[PET-OMat-S+D3(BJ) (machine-learned potential)] In4AsSb3 in I-42m, neutral In-on-Sb antisite (site 2 of 2), 32-atom cell, from the pure elements: E_form = 1.3 eV
[DFT (r2SCAN)] GaVO4 (gallium vanadate) in C2/m, no. 12: Fröhlich α (holes) = 4.14, hole polaron binding energy = 315 meV, average energy of the polar longitudinal-optic modes = 73 meV
[B3PW91] Cu2CdSiTe4 in Aem2, no. 39 (remark: doubtful: it includes the strain energy of another functional's geometry): energy difference ΔE with respect to the I-42m ordered configuration = 24.06 meV atom⁻¹
[HSE06 + SOC] zinc metagermanate ilmenite, p-type conduction: thermopower at 900 K for a doping level of 1e+18 cm⁻³ = 910 μV/K, thermopower at 900 K for a doping level of 1e+19 cm⁻³ = 712 μV/K, thermopower at 900 K for a doping level of 1e+20 cm⁻³ = 514 μV/K, thermopower at 900 K for a doping level of 1e+21 cm⁻³ = 316 μV/K
[r2SCAN+rVV10] film of rhombohedral Bi4Se3(0001) on hexagonal ZnS(0001)A [4H polytype] (remark: this method failed a lab check: work of separation): work per unit area to separate the interface into two free surfaces = 0.75 J/m^2
[r2SCAN+U] La2MoO5 in I4/m: formation energy relative to the convex hull = 97 meV atom⁻¹, volumetric mass density = 6.18 g/cm³
[r2SCAN+rVV10] amorphous silicon-boron-hydrogen (61 at.% Si, 33 at.% B and 6 at.% H, ρ = 2.066 g/cm³) (remark: a learned potential made the glass): pressure = -3.7 GPa
[r2SCAN+rVV10] Y4GeTe4 in C2/m, no. 12, temperature: 600 K: κL,a = 1.7 W m-1 K-1, phonon thermal conductivity along b = 3.0 W m-1 K-1, κL,c = 1.9 W m-1 K-1